Calculated properties

We ran r²SCAN+rVV10 shifted to the HSE06 gap on KAgPuBr6 (space group P-31c) and found that its calculated optical absorption onset relative to Eg is 0.07 eV, its energy at which direct absorption first reaches 10 per micrometre is 1.81 eV, its α_direct at λ = 589 nm is 0.023 per μm and its ideal solar cell efficiency η (thickness L = 0.5 μm, direct absorption) is 24.8 %. We ran r²SCAN+U on CuNiGaF6 (space group P-31c) (at T = 300 K) and found that its upper cut-off frequency enclosing 50% of the integrated spectral thermal conductivity κ(ω) for 100 nm grains is 60 cm-1 and its upper cut-off frequency enclosing 90% of the integrated spectral thermal conductivity κ(ω) for 100 nm grains is 244 cm-1. We ran r²SCAN on the V/ZnS(001) contact and found that its interfacial energy is -0.04 J m⁻². When the point defect V_Ba in BaY4Si5O17 (space group P21/m) is calculated with r²SCAN with HSE06 band edges, the number of unpaired electrons (q = +2) is 0.00, the number of unpaired electrons (q = -1) is 1 and the number of unpaired electrons (q = -2) is 0.00. When TbNiGa4 (space group Cmcm) is calculated with r²SCAN (remark: metallic, and in good metals electrons carry most of the heat), the bulk modulus divided by modulus of rigidity is 1.85, the vl is 4.56 km s⁻¹, the shear sound velocity is 2.56 km s⁻¹, the average acoustic velocity is 2.85 km s⁻¹, the Debye temp. is 331 K and the κ_min is 0.82 W/m-K. When an atomically thin sheet of MgSnGe2O6 (space group R3) (1-layer) is calculated with LDA (remark: doubtful: this method may have relaxed the cell to another structure than the given one), the energy of cleavage is 0.16 J m⁻². When the (111) surface of Ni2PtGa (space group P4/mmm) is calculated with RPBE (remark: on (111), O next to Ni, H to Ni and Pt), the dissociative chemisorption energy of H2O with fragments on neighbouring sites at the RPBE level is 0.52 eV. When Sr6CaSn3N2 (space group Cmmm) is calculated with r²SCAN, the free-carrier plasma frequency is 1.45 eV, the rms electron group velocity at EF is 4.80 ×10⁵ m/s, the product of resistivity and mean free path is 117 ×10⁻¹⁶ Ω m², the minimum plasma frequency is 0.54 eV, the maximum plasma energy ħω_p is 1.96 eV and the figure of merit ρλ along the optimal transport axis is 65.1 ×10⁻¹⁶ Ω m².